First-principles data

Pm-3m PrCd(110)/R-3 Zn2SiO4(11-20) interface by r²SCAN+rVV10 -> minimum atom–atom distance between film and substrate 2.23 angstrom, interface dipole barrier -2.23 eV
F-43m ZnSe(100)/P-4m2 AlGaAs2(001) [zincblende (100)] interface, lattice match 4 by r²SCAN+rVV10 -> d_min across the interface 2.39 angstrom
Cmcm YGe(010)/Fm-3m K2O(111) interface by r²SCAN+rVV10 -> minimum atom–atom distance between film and substrate 2.02 angstrom, interface dipole barrier 2.37 eV
I-42d SiO2(100)/Ia-3 Lu2O3(110) interface by r²SCAN+rVV10 -> minimum atom–atom distance between film and substrate 1.62 angstrom
P-43m Cu3TaSe4(110) on F-43m InSb(110) by r²SCAN+rVV10 -> minimum atom–atom distance between film and substrate 2.46 angstrom
Fm-3m Rh(111)/P6_3/mmc BaAgSb(0001) interface by r²SCAN+rVV10 -> minimum atom–atom distance between film and substrate 2.89 angstrom, interface dipole barrier 3.62 eV
P4/nmm LaCuOS(001)/R-3 ZnPtF6(11-20) interface by r²SCAN+rVV10 -> minimum atom–atom distance between film and substrate 1.98 angstrom
Pm-3m Ba3SnO(100) on Pnma Sb2Se3(100) by r²SCAN+rVV10 -> minimum atom–atom distance between film and substrate 3.12 angstrom, interface dipole barrier -1.57 eV
P-3m1 TiTe2(0001) on I41/amd SrCu2O2(100) by r²SCAN+rVV10 -> minimum atom–atom distance between film and substrate 2.48 angstrom, interface dipole barrier 1.10 eV
P6_3/mmc Os(0001)/R-3c Al2O3(0001) interface by r²SCAN+rVV10 -> minimum atom–atom distance between film and substrate 2.46 angstrom, interface dipole barrier 2.49 eV
Pm-3m FeRh(100)/6H SiC(10-10) interface by r²SCAN+rVV10 -> minimum atom–atom distance between film and substrate 1.96 angstrom, interface dipole barrier -0.965 eV
I-42d SiO2(001)/Fm-3m PbSe(100) interface by r²SCAN+rVV10 -> minimum atom–atom distance between film and substrate 2.25 angstrom
P63/mmc MoTe2(0001) on Fd-3m C(100) by r²SCAN+rVV10 -> minimum atom–atom distance between film and substrate 2.33 angstrom
Pmmn TaNi3(010)/I-42m Cu2CdGeTe4(001) interface by r²SCAN+rVV10 -> minimum atom–atom distance between film and substrate 2.33 angstrom, interface dipole barrier 0.24 eV
R3m NiS(10-11) on R-3m YOF(0001) by r²SCAN+rVV10 -> minimum atom–atom distance between film and substrate 2.02 angstrom
Cmcm YGe(111)/Pnma Sb2S3(100) interface by r²SCAN+rVV10 -> minimum atom–atom distance between film and substrate 2.27 angstrom, interface dipole barrier -0.70 eV
I4/mcm CoSn2(100)/P6_3mc ZnO(10-10) interface by r²SCAN+rVV10 -> minimum atom–atom distance between film and substrate 2.28 angstrom, interface dipole barrier -0.138 eV
Fd-3m MgAl2O4(100) on Pnma LaAsTe(001) by r²SCAN+rVV10 -> minimum atom–atom distance between film and substrate 2.34 angstrom
P4/nmm HfSiS(001) on Fm-3m KH(100) by r²SCAN+rVV10 -> minimum atom–atom distance between film and substrate 3.40 angstrom, interface dipole barrier 0.902 eV
I4/m Nb4N5(100)/R-3m Bi2Se3(0001) interface by r²SCAN+rVV10 -> minimum atom–atom distance between film and substrate 2.63 angstrom, interface dipole barrier -2.09 eV
P4/mmm TiAl(101) on R-3c LaAlO3(10-14) by r²SCAN+rVV10 -> minimum atom–atom distance between film and substrate 1.83 angstrom, interface dipole barrier 1.14 eV
Ccce AuSn4(110)/F-43m BeTe(110) interface by r²SCAN+rVV10 -> minimum atom–atom distance between film and substrate 2.36 angstrom, interface dipole barrier -0.203 eV
Pn-3m Cu2O(110) on F-43m InAs(110) by r²SCAN+rVV10 -> minimum atom–atom distance between film and substrate 2.29 angstrom, interface dipole barrier -0.36 eV
Im-3m Fe(110)/P3_121 Te(10-10) interface, lattice match 2 by r²SCAN+rVV10 -> minimum atom–atom distance between film and substrate 2.51 angstrom, interface dipole barrier 0.360 eV